First-principles data

CoSnF6 (space group R-3) was studied in r²SCAN+U, where its unit-cell volume (hexagonal axes, Z = 3) equals 322.1 Å³ and its volume per atom equals 13.42 Å³.

NbMo2WS8 (space group P-6m2) was studied in vdW-DF-cx, where its unit-cell volume equals 215.0 Å³ and its number of atoms in the cell equals 12.

Within DFT (r2SCAN), Co4Zn3Ge3 (space group I4/mmm, No. 139) is found to have a cell volume of 257.2 Å³ and a number of formula units Z of 2.

Ga3AlP4 (space group Amm2) was studied in DFT (LDA), where its conventional cell volume (16 atoms) equals 316.7 Å³.

C10H12F2O2S (space group P21, No. 4) was studied in r²SCAN+rVV10, where its cell volume (54 atoms) equals 497.9 Å³.

Mg2AgHg3 (space group R-3m, No. 166) was studied in PET-MAD-S 1.6 (machine-learned potential), where its cell volume (hexagonal axes, Z = 3) equals 392.6 Å³.

Al3InAs4 (space group P-43m, No. 215) was studied in PBE+D3, where its unit-cell volume equals 198.2 Å³, its number of formula units Z equals 1 and its volume per atom equals 24.78 Å³.

CaLaAu2 (space group P21/m, No. 11) was studied in DFT (r2SCAN), where its unit cell volume equals 211.5 Å³, its number of formula units Z equals 2 and its volume per atom equals 26.44 Å³.

GeHfO3 (space group R3m) was studied in SG4, where its unit cell volume (hexagonal axes) equals 207.0 Å³ and its number of formula units Z equals 3.

Within DFT-PBEsol, Cd4AsSe2I (space group Ama2, No. 40) is found to have a unit cell volume of 966.4 Å³, a number of formula units Z of 4 and a volume per atom of 30.20 Å³.

Within r²SCAN+rVV10, 1T-TaS2 is found to have a cell volume (3 atoms) of 58.32 Å³ and a volume per atom of 19.44 Å³.

Rh4TcO8 (space group R-3m, No. 166) was studied in DFT (r2SCAN), where its cell volume (hexagonal axes, 39 atoms) equals 458.2 Å³.

Y3Rh2 (space group P-3m1, No. 164) was studied in DFT (r2SCAN), where its volume of the unit cell equals 118.1 Å³ and its number of atoms in the cell equals 5.

TiNb2CN2 (space group P3m1) was studied in SevenNet-l3i5 (machine-learned potential), where its cell volume equals 64.18 Å³, its number of formula units Z equals 1 and its volume per atom equals 10.70 Å³.

Within DFT-PBEsol, Ca3AsCl3 (space group Pm-3m, No. 221) is found to have a cell volume of 183.9 Å³ and a number of formula units Z of 1.

BaPtN (space group P42/mmc) was studied in r²SCAN-L, where its unit cell volume (Z = 2) equals 126.6 Å³ and its volume per atom equals 21.11 Å³.

K2CaI4 (space group I4/mmm, No. 139) was studied in DFT-PBEsol, where its unit cell volume (Z = 2) equals 638.5 Å³.

Within DFT (r2SCAN), MgFeF6 (space group R-3, No. 148) is found to have a unit cell volume (hexagonal axes) of 283.7 Å³ and a number of formula units Z of 3.

Cs3AuH4 (space group Imm2, No. 44) was studied in r²SCAN+rVV10, where its unit cell volume equals 379.2 Å³, its number of formula units Z equals 2 and its volume per atom equals 23.70 Å³.

Cd5OS4 (space group I-4m2, No. 119) was studied in hybrid DFT (HSE06), where its unit cell volume equals 465.2 Å³ and its number of atoms in the cell equals 20.

WCoNi6 (space group P4/mmm, No. 123) was studied in DFT (r2SCAN), where its unit cell volume equals 89.40 Å³ and its number of atoms in the cell equals 8.

Within DFT (r2SCAN), Au6AsPO8 (space group P23) is found to have a conventional cell volume (16 atoms) of 230.0 Å³ and a volume per atom of 14.38 Å³.

Within DFT (r2SCAN), PtSeS (space group P3m1) is found to have a volume of the conventional unit cell of 64.74 Å³ and a number of formula units Z of 1.

Within DFT (r2SCAN), InGaAl2Sb4 (space group I-4) is found to have a volume of the conventional unit cell (16 atoms) of 490.0 Å³.

half-Heusler TaFeSb was studied in r²SCAN+rVV10, where its unit cell volume (Z = 4) equals 206.0 Å³.

CoTaO4 (space group P2/c) was studied in r²SCAN+U, where its conventional cell volume (Z = 2) equals 120.5 Å³ and its volume per atom equals 10.04 Å³.

Within rev-vdW-DF2, NbWTi2Te8 (space group Pmm2, No. 25) is found to have a unit cell volume (Z = 1) of 318.9 Å³.

Nb5CoRu5Pt (space group Imm2, No. 44) was studied in DFT (r2SCAN), where its volume of the unit cell equals 366.3 Å³ and its number of formula units Z equals 2.

FeCoTe2 (space group P-3m1) was studied in PET-OMat-S (machine-learned potential), where its unit-cell volume (Z = 1) equals 69.23 Å³ and its volume per atom equals 17.31 Å³.

Within PET-OMAD-S (machine-learned potential), B3 BeSe is found to have a volume of the unit cell (8 atoms) of 135.1 Å³ and a volume per atom of 16.89 Å³.

La3NiRu (space group Pmmn, No. 59) was studied in DFT (r2SCAN), where its unit cell volume equals 260.8 Å³ and its number of atoms in the cell equals 10.

KAuTe2 (space group P4/mbm, No. 127) was studied in DFT (r2SCAN), where its cell volume V equals 272.9 Å³ and its number of formula units Z equals 2.